At the r²SCAN+rVV10 level, Sc3PbO (space group Pm-3m) shows a magnetic moment of 0.00 μB/formula unit.

At the rev-vdW-DF2+U level, MnPt2Se6 (space group C2/m) (remark: other calculations of this phase find no net moment) shows a net magnetic moment of 3.09 μB/formula unit.

According to r²SCAN, Cs2C14Te3 (space group P1) has a net magnetic moment of 0.00 μB/formula unit.

At the r²SCAN level, Tb2CdTl3 (space group P3m1) (remark: 4f moments left out) shows a net magnetic moment of 0.00 μB/formula unit.

At the r²SCAN level, ScTc2Si (space group Fm-3m) shows a net moment of 1.75 μB/formula unit.

At the r²SCAN level, MnCoNi2Ge2 (space group P3m1) shows a net moment of 0.00 μB/formula unit.

At the HSE level, K2CuSb (space group Cmcm) shows a net magnetic moment per f.u. of 0.00 μB.

According to r²SCAN, La2NCl3 (space group Ibam) has a net magnetic moment of 0.00 μB per formula unit.

According to r²SCAN, CaNi5 (space group Cmcm) has a magnetic moment of 2.85 μB/formula unit.

According to r²SCAN+rVV10, Ag7Bi8As9 (space group Pm) has a net magnetic moment of 0.00 μB per formula unit.

According to r²SCAN, MgTaN2 (space group R-3m) has a magnetic moment of 0.00 μB per formula unit.

According to DFT-LDA, MnCo5Sb (space group P4/mmm) has a magnetic moment per formula unit of 0.32 μB.

According to r²SCAN, SmHfZr4GeNbO16 (space group P2) (remark: 4f moments left out) has a magnetic moment per formula unit of 0.00 μB.

At the r²SCAN+rVV10 level, olivine-type Mg2SiS4 (space group Pnma) shows a net magnetic moment of 0.00 μB per formula unit.

According to r²SCAN+rVV10, Li2HfBr6 (space group P-31m) has a magnetic moment of 0.00 μB per formula unit.

At the r²SCAN level, geikielite (magnesium metatitanate) shows a total spin moment per formula unit of 0.00 μB.

At the HSEsol level, zircon-type dysprosium vanadate (remark: other calculations of this phase find no net moment) shows a net magnetic moment of 5.00 μB per formula unit.

According to GGA-PBEsol, Sr7Zr8Sb(BO3)16 (space group P-1) (remark: the magnetic order is undecided) has a magnetic moment of 1.00 μB per formula unit.

According to r²SCAN, NbMnFeAl (space group F-43m) has a net moment per formula unit of 4.99 μB.

At the r²SCAN+rVV10 level, Ba2Ag2BeS4 (space group Fddd) shows a net magnetic moment of 0.00 μB/formula unit.

According to r²SCAN, Mn2Rh4AlSi (space group R-3m) has a net magnetic moment of 9.13 μB per formula unit.

At the HSE level, YMn2Pb2 (space group I4/mmm) (remark: not the ground state) shows a total magnetic moment of 8.32 μB/formula unit.

According to GGA-PBE, potassium triiodide (KI3) (space group I-4m2) has a total spin moment per formula unit of 0.00 μB.

According to r²SCAN+U+rVV10, Cr(SO4)2Cl (space group C2/m) has a net magnetic moment of 0.66 μB per formula unit.